r²SCAN predicts that Ti2Mn3Si (R-3m) has a lowest optical phonon frequency at Γ of 185 cm^-1 and a maximum phonon frequency ω_max at the Gamma point (no NAC) of 484 cm^-1. r²SCAN+U predicts that VO (Pmmn) has a lowest optical phonon frequency at Γ of 197 cm^-1.